Calculated properties

Task: estimate the HISS result for C2NbW (space group Pmm2, #25).
Answer: unit cell volume 42.86 Å³ and number of formula units Z 1

Q: What does r2SCAN+rVV10 give for Al2Au6In (space group C2/c, #15)?
A: The unit cell volume is 648.7 Å³ and the number of atoms in the cell is 36.

Task: estimate the r²SCAN result for CrN4NbTa2 (space group R3m, #160).
Answer: unit cell volume (hexagonal axes) 248.0 Å³ and number of formula units Z 3

Task: estimate the optB88-vdW result for CuGaNiPd (space group I-4m2, #119).
Answer: unit cell volume (8 atoms) 104.6 Å³ and volume per atom 13.07 Å³

Task: estimate the SevenNet-l3i5+D3(BJ) (machine-learned potential) result for BInNP (space group R3m, #160).
Answer: unit cell volume (hexagonal axes) 167.5 Å³ and number of atoms in the cell 12

Q: What does r²SCAN give for GaN2Ti4 (space group Cmcm, #63)?
A: The unit cell volume is 353.9 Å³ and the number of formula units Z is 4.

Q: What does PET-MAD-S 1.6 (machine-learned potential) give for CRuZr2 (space group P63/mmc, #194)?
A: The unit cell volume (8 atoms) is 125.2 Å³.

Q: What does PBEsol give for Al8Cu3Pt (space group C222, #21)?
A: The unit cell volume (Z = 2) is 357.7 Å³.

Q: What does HSE12 give for SrAu5 (space group P6/mmm)?
A: The unit cell volume is 128.9 Å³, the number of atoms in the cell is 6 and the volume per atom is 21.49 Å³.

Q: What does r2SCAN+rVV10 give for NaSe2Sm (space group R-3m, #166)?
A: The unit cell volume (hexagonal axes, Z = 3) is 313.6 Å³ and the volume per atom is 26.13 Å³.

Task: estimate the r2SCAN+D3(BJ)+SOC result for Cs2AgRhCl6 (space group P-3m1).
Answer: unit cell volume 280.8 Å³, number of atoms in the cell 10 and volume per atom 28.08 Å³

Q: What does OFR2 give for HfNbSn (space group I4mm)?
A: The unit cell volume (Z = 2) is 119.4 Å³.